Computed values

According to r2SCAN, PtTi₃Te₆ (platinum titanium telluride) in No. 148 has an elastic constant C15 of 8.2 GPa.
At the r2SCAN level, Ca₂Fe₂Ge₂N in No. 12 shows an elastic constant C46 of 10.7 GPa.
According to r2SCAN, La₂NiPtN (lanthanum nickel platinum nitride) in No. 11 has an elastic constant C11 of 126 GPa, an elastic constant C12 of 84.9 GPa, an elastic constant C13 of 89.4 GPa, an elastic constant C22 of 140 GPa, an elastic constant C23 of 78.8 GPa and an elastic constant C33 of 126 GPa.
At the r2SCAN level, Ca2Au3Al4Ge2 in Cmmm shows an elastic constant C44 of 36.0 GPa, an elastic constant C55 of 36.8 GPa and an elastic constant C66 of 45.7 GPa.
At the r2SCAN+rVV10 level, C₇H₈ClCuN₃O₂ in No. 2 shows an elastic constant C45 of 1.2 GPa, an elastic constant C46 of 2.6 GPa and an elastic constant C56 of 1.7 GPa.
At the r2SCAN level, Ti₂AuC (titanium gold carbide) in No. 166 shows an elastic constant C11 of 284 GPa, an elastic constant C12 of 97.5 GPa, an elastic constant C13 of 117 GPa, an elastic constant C33 of 314 GPa, an elastic constant C44 of 75.8 GPa and an elastic constant C14 of 36.3 GPa.
At the r2SCAN level, intermetallic La₃Ag₂In₄ in No. 12 shows an elastic constant C46 of -2.8 GPa.
At the r2SCAN level, Na₃ReO₅ (sodium rhenium oxide) in No. 152 shows an elastic constant C11 of 87.0 GPa, an elastic constant C12 of 35.4 GPa, an elastic constant C13 of 33.4 GPa, an elastic constant C33 of 76.1 GPa, an elastic constant C44 of 21.8 GPa and an elastic constant C14 of 4.1 GPa.
According to r2SCAN+rVV10, IrWSe₄ (iridium tungsten selenide) in No. 8 has an elastic constant C11 of 41.0 GPa, an elastic constant C12 of 18.4 GPa, an elastic constant C13 of 19.7 GPa, an elastic constant C22 of 131 GPa, an elastic constant C23 of 54.2 GPa and an elastic constant C33 of 162 GPa.
According to r2SCAN, PdTeO4 in P21/c has an elastic constant C11 of 208 GPa, an elastic constant C12 of 129 GPa, an elastic constant C13 of 129 GPa, an elastic constant C22 of 199 GPa, an elastic constant C23 of 126 GPa and an elastic constant C33 of 323 GPa.
At the r2SCAN+rVV10 level, Ba2SnSb2 in Cmc21 shows an elastic constant C11 of 61.1 GPa, an elastic constant C12 of 27.7 GPa, an elastic constant C13 of 15.5 GPa, an elastic constant C22 of 55.2 GPa, an elastic constant C23 of 17.6 GPa and an elastic constant C33 of 51.0 GPa.
At the r2SCAN+rVV10 level, BaY5Bi6 in C2/m shows an elastic constant C46 of 19.0 GPa.
According to r2SCAN+rVV10, BaAs2Se4 in Cc has an elastic constant C46 of 4.3 GPa.
According to r2SCAN, Lu₂Co₃Si₅ (lutetium cobalt silicide) in No. 15 has an elastic constant C44 of 99.1 GPa, an elastic constant C55 of 88.5 GPa, an elastic constant C66 of 114 GPa, an elastic constant C15 of 9.8 GPa, an elastic constant C25 of 2.1 GPa and an elastic constant C35 of 0.0 GPa.
According to r2SCAN+rVV10, intermetallic Nd₂Bi in No. 139 has an elastic constant C11 of 87.0 GPa, an elastic constant C12 of 42.3 GPa, an elastic constant C13 of 38.1 GPa, an elastic constant C33 of 117 GPa, an elastic constant C44 of 30.6 GPa and an elastic constant C66 of 51.1 GPa.
According to r2SCAN+rVV10, HgCdTe₂ (mercury cadmium telluride) in No. 115 has an elastic constant C11 of 65.3 GPa, an elastic constant C12 of 25.9 GPa, an elastic constant C13 of 37.8 GPa, an elastic constant C33 of 53.0 GPa, an elastic constant C44 of 19.6 GPa and an elastic constant C66 of 7.7 GPa.
According to r2SCAN, CaCu₂O₃ (calcium copper oxide) in No. 65 has an elastic constant C11 of 350 GPa, an elastic constant C12 of 176 GPa, an elastic constant C13 of 19.7 GPa, an elastic constant C22 of 345 GPa, an elastic constant C23 of 33.2 GPa and an elastic constant C33 of 132 GPa.
According to r2SCAN, Ni₅Sb₂ (nickel antimonide) in No. 12 has an elastic constant C46 of -4.7 GPa.
At the r2SCAN+rVV10 level, β-selenium(IV) oxide in No. 26 shows an elastic constant C11 of 148 GPa, an elastic constant C12 of 13.7 GPa, an elastic constant C13 of 7.9 GPa, an elastic constant C22 of 53.6 GPa, an elastic constant C23 of 22.5 GPa and an elastic constant C33 of 30.5 GPa.
At the r2SCAN level, Ca3La3(BO3)5 in P63mc shows an elastic constant C11 of 221 GPa, an elastic constant C12 of 88.6 GPa, an elastic constant C13 of 70.9 GPa, an elastic constant C33 of 192 GPa and an elastic constant C44 of 52.8 GPa.
At the r2SCAN level, La₂NiGeN in No. 11 shows an elastic constant C46 of -3.7 GPa.
According to r2SCAN+U, SnW₃(PO₄)₆ in No. 1 has an elastic constant C24 of 12.4 GPa, an elastic constant C25 of -16.3 GPa, an elastic constant C26 of 4.4 GPa, an elastic constant C34 of 0.6 GPa, an elastic constant C35 of -11.9 GPa and an elastic constant C36 of 5.6 GPa.
At the r2SCAN level, Ta2NiP in Amm2 shows an elastic constant C44 of 130 GPa, an elastic constant C55 of 124 GPa and an elastic constant C66 of 158 GPa.
At the r2SCAN+rVV10 level, C₁₀H₁₀O₂S₂ in No. 15 shows an elastic constant C46 of 1.1 GPa.
According to r2SCAN, La3Ag2Al4 in C2/m has an elastic constant C11 of 113 GPa, an elastic constant C12 of 43.1 GPa, an elastic constant C13 of 30.5 GPa, an elastic constant C22 of 129 GPa, an elastic constant C23 of 40.7 GPa and an elastic constant C33 of 109 GPa.
According to r2SCAN+U, Bi₂ZnCrO₆ (bismuth zinc chromium oxide) in No. 1 has an elastic constant C45 of -7.0 GPa, an elastic constant C46 of 4.2 GPa and an elastic constant C56 of -5.3 GPa.
According to r2SCAN+U, CrNbMoO6 in C2/c has an elastic constant C44 of 71.9 GPa, an elastic constant C55 of 136 GPa, an elastic constant C66 of 97.9 GPa, an elastic constant C15 of 9.0 GPa, an elastic constant C25 of -1.3 GPa and an elastic constant C35 of 11.4 GPa.
According to r2SCAN, Ti₂P (titanium phosphide) in No. 189 has an elastic constant C11 of 293 GPa, an elastic constant C12 of 121 GPa, an elastic constant C13 of 100 GPa, an elastic constant C33 of 272 GPa and an elastic constant C44 of 104 GPa.
At the r2SCAN+U level, AgNiCoF₆ (silver nickel cobalt fluoride) in No. 15 shows an elastic constant C46 of -6.2 GPa.
According to r2SCAN+U, Fe6O5F7 in P1 has an elastic constant C45 of -5.5 GPa, an elastic constant C46 of -14.4 GPa and an elastic constant C56 of 26.2 GPa.
According to r2SCAN, BaScO(AsO₄) in No. 15 (remark: elastically unstable) has an elastic constant C46 of 20.1 GPa.
At the r2SCAN+rVV10 level, (H₆IO₆)(HSO₄) in No. 2 shows an elastic constant C44 of 18.7 GPa, an elastic constant C55 of 12.1 GPa, an elastic constant C66 of 10.3 GPa, an elastic constant C14 of -2.4 GPa, an elastic constant C15 of -0.3 GPa and an elastic constant C16 of -0.1 GPa.